DFT results

Y₃Sc₂Al₃O₁₂ garnet
functional: vdW-DF-cx
unit cell volume: 1869 Å³
number of formula units Z: 8

Li3LuI6 in C2
functional: r2SCAN+rVV10
unit cell volume (Z = 2): 645.6 Å³

MgSc₂Si₂ in P4/mbm, no. 127
functional: WC
unit cell volume (Z = 2): 183.2 Å³

EuMg₂Sb₂ in P-3m1, no. 164
functional: PBE+D3
unit cell volume (Z = 1): 140.9 Å³

Ba4Mg4As3PO2 in Amm2
functional: r²SCAN
unit cell volume: 653.1 Å³
number of atoms in the cell: 28

B₂As in C2/m, no. 12
functional: r²SCAN
unit cell volume (36 atoms): 472.7 Å³

Rb₂RuF₆ in P-3m1, no. 164
functional: SevenNet-0 (machine-learned potential)
unit cell volume (9 atoms): 156.5 Å³

La2PtCu3 in Pmm2
functional: HISS
unit cell volume: 130.0 Å³
number of atoms in the cell: 6

TiRuV₂N₄ in P3m1, no. 156
functional: TPSS
unit cell volume: 85.91 Å³
number of formula units Z: 1

YNiSb₂ in P4/nmm, no. 129
functional: r²SCAN
unit cell volume (Z = 2): 179.8 Å³

GeOSe in I2₁2₁2₁, no. 24
functional: r²SCAN
unit cell volume: 267.1 Å³
number of formula units Z: 4

CdTe
functional: PET-OMAD-S (machine-learned potential)
unit cell volume (8 atoms): 274.1 Å³

Hg3S2Se in P63mc
functional: PET-OMat-S (machine-learned potential)
unit cell volume (12 atoms): 339.1 Å³

TiSi in Cmmm, no. 65
functional: r²SCAN
unit cell volume (4 atoms): 57.48 Å³

ScNi₃ in Pm-3m, no. 221
functional: r²SCAN
unit cell volume (Z = 1): 49.56 Å³

Cu₂MnS₃ in Fdd2, no. 43
functional: r²SCAN
unit cell volume: 1747 Å³
number of atoms in the cell: 96

EuRh₂Ge₂ in I4/mmm, no. 139
functional: MACE-MPA-0 (machine-learned potential)
unit cell volume (Z = 2): 188.3 Å³

CsCl-type LaAg in Pm-3m
functional: r2SCANh
unit cell volume: 55.94 Å³
number of formula units Z: 1
volume per atom: 27.97 Å³

UWSi in Pnma, no. 62
functional: r²SCAN
unit cell volume: 209.6 Å³
number of formula units Z: 4
volume per atom: 17.47 Å³

Sc3ZrN4 in Cmmm
functional: r²SCAN
unit cell volume: 184.3 Å³
number of atoms in the cell: 16

CaRh₂Ga₂ in I4/mmm, no. 139
functional: r²SCAN
unit cell volume: 181.2 Å³
number of atoms in the cell: 10

Cs2MnZrNb2O6F6 in C2/m
functional: r2SCAN+U+rVV10
unit cell volume (Z = 2): 603.7 Å³

Mg3CdZn2S6 in P3m1
functional: PBE
unit cell volume (Z = 1): 270.8 Å³

CaPbC4N4S4 in C2
functional: HSE06
unit cell volume (28 atoms): 524.3 Å³

ScHfCoZn in P4mm, no. 99
functional: r²SCAN
unit cell volume: 67.99 Å³
number of atoms in the cell: 4

ScZnIn₂ in P4/mmm, no. 123
functional: r2SCAN+rVV10
unit cell volume: 79.84 Å³
number of formula units Z: 1

WN₂ in Fd-3m, no. 227
functional: HSE06
unit cell volume: 609.6 Å³
number of formula units Z: 8

half-Heusler HfNiSi
functional: PBE
unit cell volume (Z = 4): 194.6 Å³

Cs₂Sn₂Cl₃Br₃ in Cm, no. 8
functional: MACE-MPA-0 (machine-learned potential)
unit cell volume (20 atoms): 782.2 Å³

VW₃Ir₄ in Imm2, no. 44
functional: PET-OMat-S (machine-learned potential)
unit cell volume (Z = 2): 240.8 Å³

RbCdI₃ in P6₃mc, no. 186
functional: PBEsol
unit cell volume: 406.0 Å³
number of atoms in the cell: 10

Zr₂TcCo in Fm-3m, no. 225
functional: r²SCAN
unit cell volume (Z = 4): 273.1 Å³